Pd₂RuCoLa₈ (P2/m, monoclinic) / r2SCAN / energy above the convex hull: 93 meV atom⁻¹ / crystal binding energy relative to isolated atoms: 4.53 eV/atom / D(EF): 1.05 per eV per atom / γ_bare: 29.8 mJ/(mol K²) / density ρ: 6.28 g/cc
Hg₃Se₂S (Cc, monoclinic) / r²SCAN+rVV10 / energy above the convex hull: 32 meV atom⁻¹ / crystal binding energy relative to isolated atoms: 2.00 eV/atom / D(EF): 0.006 per eV per atom / γ_bare: 0.090 mJ/(mol K²) / density ρ: 7.88 g/cc / DFT+SOC formation energy: -0.230 eV/atom
CaY3Sb4 (P2/c) / r²SCAN+rVV10 / energy above the convex hull: 43 meV atom⁻¹ / crystal binding energy relative to isolated atoms: 4.59 eV/atom / D(EF): 0.33 per eV per atom / γ_bare: 6.24 mJ/(mol K²) / density ρ: 5.47 g/cc / DFT+SOC formation energy: -1.290 eV/atom
AlZr₆P₂ (P6̄2m, hexagonal) / r2SCAN / energy above the convex hull: 68 meV atom⁻¹ / crystal binding energy relative to isolated atoms: 5.82 eV/atom / D(EF): 0.27 per eV per atom / γ_bare: 5.76 mJ/(mol K²) / density ρ: 6.00 g/cc
Ni₈ScCa₃ (R3m, rhombohedral) / r2SCAN / energy above the convex hull: 25 meV atom⁻¹ / crystal binding energy relative to isolated atoms: 4.15 eV/atom / D(EF): 0.94 per eV per atom / γ_bare: 26.8 mJ/(mol K²) / density ρ: 6.02 g/cc
Sr2Ag3Zn5 (P-4m2) / r2SCAN / energy above the convex hull: 55 meV atom⁻¹ / crystal binding energy relative to isolated atoms: 2.15 eV/atom / D(EF): 0.43 per eV per atom / γ_bare: 10.0 mJ/(mol K²) / density ρ: 6.45 g/cc
Tc₂CoTlO₈ (C2/m, monoclinic) / r²SCAN+U / energy above the convex hull: 56 meV atom⁻¹ / D(EF): 0.24 per eV per atom / γ_bare: 7.0 mJ/(mol K²) / density ρ: 4.80 g/cc / DFT+SOC formation energy: -1.482 eV/atom
WC-type ZrS / r2SCAN / energy above the convex hull: 0.0 meV atom⁻¹ / crystal binding energy relative to isolated atoms: 6.18 eV/atom / D(EF): 0.07 per eV per atom / γ_bare: 0.34 mJ/(mol K²) / density ρ: 5.72 g/cc
Sn2GeTe3 (Immm) / r²SCAN+rVV10 / energy above the convex hull: 29 meV atom⁻¹ / crystal binding energy relative to isolated atoms: 3.27 eV/atom / D(EF): 0.005 per eV per atom / γ_bare: 0.072 mJ/(mol K²) / density ρ: 6.42 g/cc / DFT+SOC formation energy: -0.172 eV/atom
Fe₁₅Cr₂Sm₂ (R3̄m, rhombohedral) / r2SCAN / energy above the convex hull: 106 meV atom⁻¹ / D(EF): 0.61 per eV per atom / γ_bare: 27.2 mJ/(mol K²) / density ρ: 7.79 g/cc / total magnetization excluding 4f moments: 36.17 μB per formula unit
Y₃Ge₂ (P4/mbm, tetragonal) / r2SCAN / energy above the convex hull: 80 meV atom⁻¹ / crystal binding energy relative to isolated atoms: 4.91 eV/atom / D(EF): 0.55 per eV per atom / γ_bare: 6.45 mJ/(mol K²) / density ρ: 5.59 g/cc
Bi₂Zr₆Sb (P6̄2m, hexagonal) / r2SCAN / energy above the convex hull: 33 meV atom⁻¹ / crystal binding energy relative to isolated atoms: 5.08 eV/atom / D(EF): 0.88 per eV per atom / γ_bare: 18.63 mJ/(mol K²) / density ρ: 8.50 g/cc / DFT+SOC formation energy: -0.472 eV/atom